Within r²SCAN, TmPdAl in Pnma is found to have a ΔEf of -0.95 eV atom⁻¹.
Within r²SCAN+rVV10 shifted to the HSE06 gap, NpSe2Br2 in C2/m is found to have a theoretical offset of the absorption onset above the band gap of 0.04 eV, a direct absorption edge (α = 10 μm⁻¹) of 1.68 eV, an α_direct at λ = 589 nm of 8.0 per μm and a maximum theoretical PV efficiency for a 0.5-micrometer-thick absorber (direct absorption only) of 30.1 %.
Within r²SCAN, HfPdCu in P4/nmm is found to have an absolute value of eQV_zz/h at the palladium nucleus of 158 MHz, a frequency of the uppermost Pd NQR line of 47.4 MHz, a principal EFG component Vzz at the Cu site of -0.82 ×10²¹ V/m², a Cu-site field-gradient asymmetry parameter of 0.00, an absolute value of eQV_zz/h at the copper nucleus of 4.39 MHz and a frequency of the uppermost Cu NQR line of 2.19 MHz.
Within r²SCAN+SOC, Ca2Pt2Li in Immm is found to have a ΔEf of -0.85 eV atom⁻¹.
C11H12N2O in P21 was studied in r²SCAN+rVV10, where its conduction-band effective mass along the [101] axis equals 2.5 m₀, its electron effective mass me* along the b direction equals 4.1 m₀ and its effective mass mn* for electrons 24° away from the a axis equals 14 m₀.
Lu3Ni2Ge3 in Cmcm was studied in r²SCAN, where its elastic stiffness constant C11 equals 222 GPa, its elastic stiffness constant C12 equals 66.9 GPa, its elastic stiffness constant C13 equals 71.1 GPa, its elastic stiffness constant C22 equals 198 GPa, its elastic stiffness constant C23 equals 57.3 GPa and its elastic stiffness constant C33 equals 202 GPa.
the Au(111)/Pd2Si(0001) interface was studied in r²SCAN+rVV10, where its interface spacing equals 2.02 angstrom.
a Zn2Ta3O5N3(021) slab in Cmc21 was studied in GGA-PBEsol (remark: may be polar), where its surface energy equals 0.81 J/m2.
BaSr2MoN4 in Pmn21 was studied in r²SCAN (remark: signs depend on the cell's orientation), where its electronic term of the EO tensor element r33 equals 2.20 pm/V, its electronic term of the EO tensor element r23 equals -1.51 pm/V, its electronic term of the EO tensor element r13 equals -1.30 pm/V, its electronic term of the EO tensor element r51 equals -1.32 pm/V and its electronic term of the EO tensor element r42 equals -1.47 pm/V.
La2MnIr4As3 in P-4m2 was studied in vdW-DF (remark: not the ground state), where its DOS within ~0.2 eV of EF equals 0.530 states/eV per atom, its spin polarization near the Fermi level equals 3.98 % and its maximum local spin moment equals 2.304 μB.
Within r²SCAN shifted to the HSE06 gap, K3Tb(PO4)2 in P21/m (remark: 4f levels left out) is found to have a direct absorption edge (α = 1 μm⁻¹) of 7.40 eV, a theoretical offset of the absorption onset above the band gap of 0.43 eV, a direct absorption edge (α = 10 μm⁻¹) of 7.76 eV, an α_direct at λ = 589 nm of 0.00 per μm and a maximum theoretical PV efficiency for a 0.5-micrometer-thick absorber (direct absorption only) of 0.0 %.
Within GGA-PBEsol, wolframite-type InTaO4 ((010) biaxial strain, ε∥ = +2%, ε⊥ = 0) is found to have an onset of the high-absorption region (α ≥ 10/μm) of 3.841 eV, a reflectance R at λ = 589 nm of 16.93 %, a real part of the complex refractive index at 589 nm of 2.398, an optical extinction coefficient at a wavelength of 589 nm of 0.000, a real part of the complex refractive index at 193 nm of 1.689 and an optical extinction coefficient at a wavelength of 193 nm of 1.510.
hexagonal Y2O3 in P-3m1 (uniaxial strain ∥ [1-100]: -1.2%) was studied in TM, where its hole conductivity effective mass (directional harmonic mean) equals 0.905 m₀.
Within r²SCAN, LaGaOSe2 in Pca21 is found to have an E_above_hull of 0.0 meV/atom, a cohesive energy of 4.99 eV atom⁻¹ and a density of 5.76 g/cm^3.
Within HSE06, RbIBr2 in R-3m (at the lattice parameters of CsIBr2) is found to have a theoretical minimum direct energy gap of 3.291 eV.
RaHfO3 in Pm-3m was studied in HSE06, where its theoretical energy band gap equals 5.22 eV.
Within r²SCAN+rVV10, C8H8Cu2N8 in P21/c is found to have a shear modulus μ of 10.3 GPa, a tensile modulus of 28.0 GPa, a Poisson ratio of 0.36, a density of 2.04 g/cm^3, a bulk modulus of 28.0 GPa and a universal anisotropy index A^U of 5.1.
Within r²SCAN+rVV10, C6H16Cl2N2Pd in Cc is found to have a shear modulus μ of 6.7 GPa, a tensile modulus of 17.4 GPa, a Poisson ratio of 0.29, a density of 1.96 g/cm^3, a bulk modulus of 13.8 GPa and a universal anisotropy index A^U of 1.4.
amorphous TiO2-doped SiO2 (9 mol% TiO2) was studied in r²SCAN+rVV10 (remark: a learned potential made the glass), where its specific heat capacity in the harmonic approximation at 100 K equals 0.260 J/(g K), its specific heat capacity in the harmonic approximation at 150 K equals 0.408 J/(g K), its specific heat capacity in the harmonic approximation at 200 K equals 0.532 J/(g K), its specific heat capacity in the harmonic approximation at 250 K equals 0.636 J/(g K), its specific heat capacity in the harmonic approximation at 300 K equals 0.724 J/(g K) and its specific heat capacity in the harmonic approximation at 400 K equals 0.859 J/(g K).
Within r²SCAN, MgPt7Sb2P2 in I4/mmm is found to have a 400–700 nm absorption cross section per volume of a sphere in water in the small-particle limit of 12 μm²/μm³ and a 700–1350 nm absorption cross section per volume of a sphere in water in the small-particle limit of 4.9 μm²/μm³.
Within HSE06, TlBaScF6 in P312 is found to have a theoretical energy band gap of 5.59 eV.
Ta2VRu in P4/mmm was studied in r²SCAN, where its CIE 1976 lightness equals 77, its a* equals 2, its yellowness (b*) equals 0.00 and its CIE 1976 a,b chroma equals 2.
Within r²SCAN+rVV10, (H3O)2SiF6·2H2O in P21/c is found to have a dNN(H–O) of 0.98 angstrom, a dNN(H–F) of 1.59 angstrom and a dNN(Si–F) of 1.67 angstrom.
Within r²SCAN+rVV10 with HSE06 band edges, I-42m Cu2HgSiTe4(001) on Pnma MoO3(100) is found to have a hole barrier from the film into the substrate of 2.76 eV and an electron barrier from the substrate into the film of 0.25 eV.
Within r²SCAN+rVV10, NaTlPuCl6 in P-31c is found to have a mh* (ab plane) of 2.9 m₀ and a hole mass parallel to the c-axis of 2.5 m₀.
Within r²SCAN+U, Sr4CoO6 in R-3c is found to have a bulk modulus B of 102 GPa.
Within r²SCAN, Ag6ZrF12 in R-3 (remark: metallic, and in good metals electrons carry most of the heat) is found to have a bulk-to-shear modulus ratio of 6.14, a longitudinal sound velocity of 3.63 km/s, a speed of sound (transverse waves) of 1.33 km/s, a mean sound velocity vm of 1.51 km/s, a characteristic Debye temperature Θ of 181 K and a κ_min of 0.57 W/(m·K).
Ti3Ni2Zn in P4/mmm was studied in GGA-PBEsol, where its volume per atom equals 13.7 Å³/atom.
The Al-Si pair (AlSi–SiC) in 4H-SiC in P63mc was studied in HSE06 (remark: Al_Si–Si_C(+5) may not be converged; Al_Si–Si_C(+4) may not be converged), where its (5+/4+) CTL above the VBM equals 0.03 eV and its (5+/4+) CTL below the CBM equals 3.11 eV.
Within r²SCAN+rVV10, RuSb4 in C2/c is found to have an average QTAIM atomic volume of Ru of 19.8 Å³ and an average QTAIM atomic volume of Sb of 27.9 Å³.
Within TPSS, CdBe4SSe4 in R3m is found to have a theoretical energy band gap of 1.40 eV.
Within r²SCAN and r²SCAN+rVV10, In2S3 in Imm2 (remark: signs depend on the cell's orientation) is found to have an EO coefficient r51 of 16.1 pm/V, an EO coefficient r13 of 3.65 pm/V, an EO coefficient r23 of -3.15 pm/V, an EO coefficient r42 of -3.08 pm/V and an EO coefficient r33 of 0.83 pm/V.